Calculations on Na3LuTiO5 in P1 with HSE06 yield a unit-cell volume of 238.8 Å³ and a number of formula units Z of 2.

With HSE06, we obtain for NbV2Cr in C2/m a unit-cell volume (8 atoms) of 111.2 Å³.

With HSE06, we obtain for η-AuSn4 in Ccce a unit-cell volume of 507.3 Å³ and a number of formula units Z of 4.

With MACE-MPA-0 (machine-learned potential), we obtain for Ti2NiAl3 in Cmmm a unit-cell volume (Z = 2) of 177.8 Å³.

With LDA, we obtain for C24H15PF6O8S8 in P-1 a unit-cell volume of 643.6 Å³, a number of formula units Z of 1 and a volume per atom of 10.38 Å³.

With PBE, we obtain for CsPbLuF6 in I4mm a unit-cell volume (Z = 2) of 370.1 Å³.

With r2SCAN, we obtain for Mg2Hf3ZrIn2 in Fmmm a unit-cell volume of 684.1 Å³ and a number of formula units Z of 4.

Calculations on Yb2NbAsO8 in I-4m2 with PBEsol yield a unit-cell volume (24 atoms) of 315.9 Å³.